Crystal; Symmetry; Method; Width of hyperbolic range [eV]; Mean interband ε2 from 800 to 2500 nm
orthorhombic Y3Ni6Zn5; Immm, No. 71; r2SCAN meta-GGA; 0.00; 43
CrCo5P; P4/mmm; r2SCAN meta-GGA; 0.00; 52
orthorhombic SrPdGa; Pbcm, No. 57; r2SCAN meta-GGA; 0.00; 35
orthorhombic Pd6CuAg2; Fmmm, No. 69; r2SCAN meta-GGA; 0.00; 37
hexagonal Nb4AuSnC2; P-6m2, No. 187; r2SCAN meta-GGA; 0.07; 54
monoclinic Pt7In3; C2/m, No. 12; r2SCAN meta-GGA; 0.00; 38
Y2Pd5Ga; I4mm; r2SCAN meta-GGA; 0.00; 37
tetragonal Ca4CuZn; P4/mmm, No. 123; r2SCAN meta-GGA; 0.00; 19
Lu2Ni3B6; Cmmm; r2SCAN meta-GGA; 0.00; 36
hexagonal ordered Hf2CTe0.5S0.5; P-6m2, No. 187; r2SCAN meta-GGA; 0.00; 32
monoclinic La2AgAu; Pm, No. 6; r2SCAN meta-GGA; 0.00; 40
tetragonal Ru3AlSi2; P4/mmm, No. 123; r2SCAN meta-GGA; 0.00; 3.5
hexagonal DyCuPb; P63/mmc, No. 194; r2SCAN meta-GGA; 0.10; 29
tetragonal SrAuIn6; P4/mmm, No. 123; r2SCAN meta-GGA; 0.00; 35
D019 Mg3Al; -; r2SCAN meta-GGA; 0.00; 69
Ag2ZnAl; Imm2; r2SCAN meta-GGA; 0.00; 22